Computed values

We ran r2SCAN+rVV10 on lithium cadmium tin antimonide (Li6Cd5SnSb4) (space group I-4, No. 82) and found that its unit cell volume (32 atoms) is 742.1 Å³.
When BaTi(AsO4)2 (space group C2/m) is calculated with r2SCAN meta-GGA, the volume of the unit cell is 355.4 Å³ and the number of formula units Z is 2.
When CaGeF6 (space group R-3, No. 148) is calculated with r2SCAN meta-GGA, the cell volume (hexagonal axes) is 344.2 Å³, the number of atoms in the cell is 24 and the volume per atom is 14.34 Å³.
When Cs2RuCl4F2 (space group I4/mmm, No. 139) is calculated with r2SCAN+rVV10, the unit cell volume is 488.2 Å³, the number of formula units Z is 2 and the volume per atom is 27.12 Å³.
We ran r2SCAN meta-GGA on strontium oxide (SrO3) (space group Aea2, No. 41) and found that its unit cell volume is 229.0 Å³ and its number of atoms in the cell is 16.
When the Ta-Mo compound Ta2Mo (space group I4/mmm, No. 139) is calculated with SevenNet-l3i5 (machine-learned potential), the cell volume is 104.3 Å³ and the number of formula units Z is 2.
We ran r2SCAN meta-GGA on Nb2MnFe3 (space group P63/mmc) and found that its volume of the unit cell (12 atoms) is 165.0 Å³ and its volume per atom is 13.75 Å³.
When SiO2 (space group Fd-3m, No. 227) is calculated with Tersoff (force field), the unit-cell volume (24 atoms) is 437.6 Å³.
When CuAlGe2P4 (space group Pc, No. 7) is calculated with r2SCAN meta-GGA, the unit cell volume (16 atoms) is 311.0 Å³.
We ran HSE06 hybrid DFT on InAl3SbAs3 (space group Pm) and found that its unit cell volume (8 atoms) is 206.0 Å³ and its volume per atom is 25.75 Å³.
When CuGeNS (space group R3m) is calculated with DFT-LDA, the conventional cell volume (hexagonal axes) is 226.8 Å³, the number of atoms in the cell is 12 and the volume per atom is 18.90 Å³.
We ran r2SCAN+U on K2PbUCl8 (space group P2/m) and found that its volume of the conventional unit cell (Z = 1) is 414.5 Å³.
We ran DFT (PBEsol) on strontium bismuth sulfide (Sr3BiS4) (space group I4/mmm, No. 139) and found that its conventional cell volume (Z = 2) is 421.6 Å³.
We ran MS-PBEl on titanium selenide (Ti2Se) (space group P63/mmc, No. 194) and found that its unit cell volume is 105.2 Å³ and its number of formula units Z is 2.
We ran r2SCAN meta-GGA on KO2Cl (space group Cmcm, No. 63) and found that its cell volume is 285.5 Å³, its number of atoms in the cell is 16 and its volume per atom is 17.85 Å³.
When O3-LiVO2 is calculated with r2SCAN+rVV10, the cell volume (hexagonal axes) is 104.3 Å³ and the number of atoms in the cell is 12.
We ran r2SCAN meta-GGA on FrSeF6 (space group R-3m, No. 166) and found that its cell volume (hexagonal axes) is 462.5 Å³ and its number of formula units Z is 3.
When scandium indium nitride (Sc4In3N7) (space group I4/mmm, No. 139) is calculated with r2SCAN meta-GGA, the volume of the conventional unit cell (28 atoms) is 336.3 Å³ and the volume per atom is 12.01 Å³.
When ordered Mg0.6Hg0.4Se0.4Te0.6 (space group Imm2, No. 44) is calculated with r2SCAN meta-GGA, the unit cell volume (20 atoms) is 636.3 Å³ and the volume per atom is 31.81 Å³.
When α-Al is calculated with DFT (PBE), the volume of the unit cell is 66.09 Å³ and the number of atoms in the cell is 4.
When NaBaP3O9 (space group P212121, No. 19) is calculated with r2SCAN meta-GGA, the unit cell volume (Z = 4) is 786.8 Å³.
We ran r2SCAN meta-GGA on lithium magnesium tin sulfide (Li2MgSnS4) (space group Pna21, No. 33) and found that its unit cell volume is 712.6 Å³ and its number of formula units Z is 4.
When alpha-KrF2 (space group I4/mmm, No. 139) is calculated with rVV10, the volume of the unit cell (Z = 2) is 109.6 Å³.
We ran r2SCAN meta-GGA on KDy(SeO4)2 (space group P-3, No. 147) and found that its volume of the conventional unit cell (Z = 1) is 202.2 Å³.
We ran DFT (PBEsol) on GeSnC (space group P3m1, No. 156) and found that its conventional cell volume is 107.8 Å³, its number of formula units Z is 2 and its volume per atom is 17.97 Å³.
We ran r2SCAN meta-GGA on the Ag-Pb compound Ag7Pb3 (space group C2/m, No. 12) and found that its cell volume V is 416.1 Å³ and its number of formula units Z is 2.
When lanthanum platinum antimonide (LaPtSb) (space group F-43m, No. 216) is calculated with DFT (PBEsol), the unit cell volume (12 atoms) is 309.3 Å³.
When PbSi5Ge6 (space group P3m1, No. 156) is calculated with MACE-MPA-0 (machine-learned potential), the volume of the unit cell is 279.2 Å³ and the number of formula units Z is 1.
We ran DFT (PBEsol) on scandium gallium aluminum nitride (Sc2GaAl2N5) (space group F222, No. 22) (remark: doubtful: it relaxed to a cell whose proportions differ from the given one's by over 8%) and found that its unit cell volume is 483.3 Å³ and its number of formula units Z is 4.
We ran PET-MAD-S 1.6 (machine-learned potential) on perovskite KMgF3 and found that its unit cell volume (Z = 1) is 62.82 Å³.
When Ca6SeTe3S2 (space group C2, No. 5) is calculated with DFT (PBEsol), the unit-cell volume (Z = 2) is 652.3 Å³ and the volume per atom is 27.18 Å³.
When HfOS (space group Pnma, No. 62) is calculated with r2SCAN+rVV10, the unit cell volume (Z = 4) is 191.9 Å³ and the volume per atom is 15.99 Å³.